Simulation summary

We ran PBEsol+DMFT at 600 K, paramagnetic on VScN₂ (R3̄m) and found that its correlation-induced mass enhancement calculated with DMFT is 1.72, its DMFT Sommerfeld coefficient C_el/T per formula unit is 8.2 mJ/(mol K²), its largest instantaneous local magnetic moment along one axis from DMFT is 1.82 μB, its max. long-lived local moment m_z (DMFT, PM phase) is 0.61 μB and its DMFT gap in the paramagnetic phase is 0.0 eV.